r2SCAN+rVV10 gives HgSe₁₄Sn₇ in R3̄ a cell volume (hexagonal axes, 66 atoms) of 1769 Å³. r2SCAN meta-GGA gives F₆K₂LaRb in R3 a unit cell volume (hexagonal axes) of 647.1 Å³ and a number of atoms in the cell of 30. HSE06 hybrid DFT predicts that Ag₂GeSSe₃Zn in Cm has a unit-cell volume (Z = 2) of 387.9 Å³ and a volume per atom of 24.24 Å³. r2SCAN+rVV10 gives UO3 in P6/mmm a conventional cell volume (4 atoms) of 53.81 Å³. DFT (PBEsol) predicts that CGaLu₃ in Pm3̄m has a cell volume of 100.6 Å³ and a number of formula units Z of 1. r2SCAN+rVV10 predicts that K3NaZr2Te6 in C2/m has a volume of the conventional unit cell of 798.7 Å³ and a number of formula units Z of 2. DFT (PBEsol) predicts that Ga in I-43d has a volume of the conventional unit cell of 214.0 Å³, a number of atoms in the cell of 12 and a volume per atom of 17.83 Å³. r2SCAN meta-GGA predicts that MgHf2Ir3 in P4/mmm has a cell volume V (Z = 1) of 99.92 Å³. r2SCAN+rVV10 gives CdGeTe₄Tl₂ in I4̄2m a cell volume (16 atoms) of 506.2 Å³ and a volume per atom of 31.64 Å³. r2SCAN meta-GGA predicts that Mg₅O₃₆PtV₁₂ in P1̄ has a conventional cell volume (Z = 1) of 619.4 Å³. r2SCAN meta-GGA predicts that GeO₆RhSb in P3̄1c has a cell volume (18 atoms) of 187.9 Å³. rVV10 predicts that AlBCSe in P3m1 has a volume of the conventional unit cell of 51.11 Å³ and a number of atoms in the cell of 4. r2SCAN meta-GGA predicts that KO₃Sb in R3̄ has a cell volume (hexagonal axes, Z = 6) of 461.7 Å³. PET-MAD-S 1.6 (machine-learned potential) gives Li₃NbS₄ in P4̄3m a volume of the unit cell of 224.4 Å³, a number of atoms in the cell of 8 and a volume per atom of 28.05 Å³. DFT (PBE) gives AsO₄Sc in I4̄ a volume of the conventional unit cell (12 atoms) of 277.2 Å³. WC gives CuF₄La in P4/mmm a cell volume (6 atoms) of 85.36 Å³.